According to r²SCAN, Be₃HgI₄Br₄ (Cc) has a shear modulus μ of 1 GPa and an elastic modulus of 3 GPa. At the r²SCAN+U level, VBaF₅ (P2₁2₁2₁) shows a stiffness coefficient c44 of 18.4 GPa, a stiffness coefficient c55 of 29.0 GPa and a stiffness coefficient c66 of 36.8 GPa. At the r²SCAN level, BaRh2Cu (R-3m) shows a reflectance trough wavelength of 630 nm and a reflectivity at the dip of 51 %. According to r²SCAN+rVV10, Al₄InSb₅ (Imm2) has a Wulff shape flatness of 1.036. According to r²SCAN, CoHf₆P₂ (P6̄2m) has a reflectance at a wavelength of 450 nm of 49 %, a reflectance at a wavelength of 550 nm of 50 %, a reflectance at a wavelength of 633 nm of 58 % and a reflectance at a wavelength of 650 nm of 58 %. At the r²SCAN+rVV10 level, 2H-NbSe2 (P63/mmc) shows a thermal pressure coefficient along the a axis at room temperature of 1.4 MPa/K, a temperature derivative of thermal pressure in the b direction at room temperature of 1.4 MPa/K and a thermal pressure slope ∂Pth/∂T along c at room temperature of 0.62 MPa/K. According to r²SCAN with HSE06 band edges, N on O's site in KMgP3O9 (P-6c2) (site 6k at 0.43 0.28 0.25) (remark: further charges may be stable) has a (-/0) acceptor level above the valence band of 2.51 eV and a (-/0) acceptor level below the conduction band of 4.50 eV. At the r²SCAN level, the 119Sn Mössbauer spectrum of Ta2Fe3Sn (P63/mmc) shows a Sn Mössbauer isomer shift with respect to CaSnO₃ or SnO₂ of 1.33 mm/s, a nuclear quadrupole splitting of Sn of 0.34 mm/s, an electric field gradient Vzz at Sn of -4.05 ×10²¹ V/m² and a ηQ(Sn) of 0.00. According to r²SCAN+rVV10, HgRa₂O₂I₂ (C2/m) has a ΔE_hull of 0.0 meV/atom, a cohesive energy of 3.79 eV per atom, a theoretical density of 7.29 g/cc and a formation energy with SOC of -1.975 eV per atom. According to r²SCAN, Tl2(IO3)3 (P-1) has a ΔE_hull of 0.0 meV/atom, a cohesive energy of 2.88 eV per atom, a theoretical density of 6.29 g/cc and a formation energy with SOC of -0.451 eV per atom. According to r²SCAN, ZnMnLa₂As₂O₂ (P4̄m2) (at 600 kelvin) has a median group velocity vg of the heat carriers in the most thermally resistive direction of 1.9 km/s and a median heat-carrier lifetime in the least thermally conductive direction of 21 ps. According to r²SCAN+rVV10, Ba2LuAlSe5 (P-1) has an average QTAIM charge of Ba of 1.47 e, an average QTAIM charge of Lu of 1.92 e, an average QTAIM charge of Al of 2.23 e and an average QTAIM charge of Se of -1.42 e. At the r²SCAN with HSE06 band edges level, Hf on Mg's site in MgZn7Se8 (F-43m) (in the growth that favours it most) (remark: further charges may be stable) shows a defect formation energy at the valence band maximum (q = +2) of -1.44 eV and a defect formation energy at the valence band maximum (q = +1) of 0.28 eV. According to r²SCAN+rVV10 with HSE06 band edges, F_O in C₂H₆O₂ (P2₁2₁2₁) (lattice site 4a (0.23 0.51 0.65), host decomposition products as atomic reservoirs) has an E_form (EF at midgap) of 0.68 eV. According to DD-RSH-CAM, Oᵢ in PoO₂ (Fm3̄m) has a (2-/0) transition level above the valence band of 0.99 eV and a (2-/0) transition level below the conduction band of 1.84 eV. According to r²SCAN+U, TiNi₄GeO₈ (F4̄3m) (at 300 kelvin) has a lattice thermal conductivity of 26 W/(m·K), a lattice thermal conductivity κ_pure of isotopically pure material of 27 W/(m·K), a polycrystalline lattice thermal conductivity (100 nm grain size) of 12 W/(m·K), a lattice component of thermal diffusivity of 8.6 mm²/s, a volumetric heat capacity at constant volume of 3.06 MJ/(m³ K) and a mode-heat-capacity-weighted average anharmonic linewidth as a percentage of frequency of 1.1. At the r²SCAN level, neutral V_F in AgSrTeF (P4/nmm) (fluorine-rich environment) shows a formation energy without structural relaxation of 6.68 eV and a total moment difference (final − initial) of 1 μB. At the r²SCAN level, HoHg (Pm-3m) shows a stiffness coefficient c11 of 104 GPa, a stiffness coefficient c12 of 63.9 GPa and a stiffness coefficient c44 of 40.8 GPa. At the r²SCAN+rVV10 level, the Tl(0001)–Pb-terminated tetragonal perovskite-structured PbTiO₃(100) interface (remark: this method failed a lab check: a work of adhesion's change between two substrates) shows a work of interfacial separation per unit area of 0.50 J/m², a W_adh (upper limit 2 × metal surface energy) of 0.50 J/m² and a Young contact angle θY of 86 deg. At the r²SCAN level, AlInCu₂Se₂S₂ (C2) (remark: signs depend on the cell's orientation) shows an EO coefficient r22 of -0.80 pm/V and an EO coefficient r12 of 0.79 pm/V. According to PET-OMat-S (machine-learned potential), IrMoVTa (F4̄3m) has a GH of 93.60 GPa, a VRH Young's modulus of 248.4 GPa, a C11 of 373.3 GPa, a C12 of 172.6 GPa, a C44 of 89.36 GPa and a νH of 0.327. At the r²SCAN level, Y₃In on HfO₂ (remark: a learned potential made the glass; this method failed a lab check: effective work function on HfO₂) shows an effective work function of the metal on the dielectric of 3.259 eV. According to r²SCAN+SOC, holes in half-Heusler HfIrSb (F-43m) has a peak relaxation-time-normalized power factor at 600 K with S at least 100 μV K⁻¹ in absolute value of 25 ×10¹⁰ W/(m K² s). At the r²SCAN+U+rVV10 level, V₈MgO₂₀ (Pm) shows a closest V–O contact distance of 1.57 Å and a closest Mg–O contact distance of 1.96 Å. According to r²SCAN, SnGa₂Ir (Cmcm) has a CIELAB lightness L* of 78, a redness (a*) of 1, a CIELAB b* of 0.00 and a CIE 1976 a,b chroma of 1. According to r²SCAN+rVV10, Fm-3m ZrC(100) on P213 RhSi(100) has an interface separation energy of 3.03 J/m², a minimum distance across the interface d_min of 2.00 Å and a contact potential difference Φ(film) − Φ(substrate) of -0.463 eV. According to r²SCAN, Cu₄YCa₂Ge₄ (Immm) has an electric field gradient Vzz at Ca of 0.93 ×10²¹ V/m², a ηQ(Ca) of 0.51, a magnitude of the Ca quadrupole coupling constant of 0.919 MHz, a highest zero-field quadrupole resonance frequency of the Ca nuclei of 0.192 MHz, an electric field gradient Vzz at Y of -3.45 ×10²¹ V/m² and a ηQ(Y) of 0.42. At the G0W0 with spin-orbit coupling level, RuAsP₃ (P1) shows a calculated Eg of 1.48 eV. According to r²SCAN+rVV10, GaAuSe₂ (P4₂/m) has a stiffness coefficient c16 of 1.5 GPa. At the r²SCAN+rVV10 level, BiAgY₄S₈ (R3m) (at 300 kelvin) shows a 50% thermal conductivity accumulation frequency of 28 cm^-1 and a 90% thermal conductivity accumulation frequency of 112 cm^-1. According to GGA-PBEsol, SnGe₄Si₇ (Cm) (-3% isotropic strain within the (010) plane) has an E_strain of 22.47 meV/atom and an average of the two in-plane principal stresses (tension taken as positive) of -5.406 GPa. At the r²SCAN+U level, NiNa₆O₄ (Cc) shows an electron eff. mass (7° off the (100) normal) of 0.34 mₑ, an electron effective mass along b of 0.35 mₑ and an electron effective mass at 7° from the c axis of 0.40 mₑ.